| compound | symmetry | method | result |
|---|---|---|---|
| KCu2TaSe4 | Ama2 | DFT (r2SCAN) | unit-cell volume (32 atoms) 840.6 Å³; volume per atom 26.27 Å³ |
| N4 Si1 Sn1 Zn2 | No. 6 | SG4 | unit-cell volume 95.91 Å³; number of formula units Z 1 |
| HgSn(BO3)2 | R-3 | r2SCAN+rVV10 | unit-cell volume (hexagonal axes, Z = 3) 327.6 Å³ |
| VTa2 | P-3m1 | DFT (r2SCAN) | unit-cell volume 49.77 Å³; number of atoms in the cell 3 |
| Cs3 Na1 Te4 | No. 71 | DFT (PBEsol) | unit-cell volume 754.6 Å³; number of formula units Z 2; volume per atom 47.16 Å³ |
| Cs1 Rb2 Se2 Tl1 | No. 11 | r2SCAN+rVV10 | unit-cell volume (Z = 2) 439.2 Å³; volume per atom 36.60 Å³ |
| Nb2 Pt3 Sn3 | No. 44 | DFT (r2SCAN) | unit-cell volume 360.8 Å³; number of formula units Z 2; volume per atom 22.55 Å³ |
| Ca1 Cl8 Sr3 | No. 139 | HSE12s | unit-cell volume 662.5 Å³; number of formula units Z 2 |
| Al1 N2 Sc1 | No. 12 | r2SCAN-L | unit-cell volume 238.4 Å³; number of formula units Z 6 |
| Be2 Br2 H3 N1 | No. 5 | r2SCAN+rVV10 | unit-cell volume 226.4 Å³; number of formula units Z 2 |
| PbFCl-type CaHCl | No. 129 | r2SCAN+rVV10 | unit-cell volume (6 atoms) 98.28 Å³ |
| Hg1 N1 Sc3 | No. 221 | r2SCAN+rVV10 | unit-cell volume (Z = 1) 85.80 Å³ |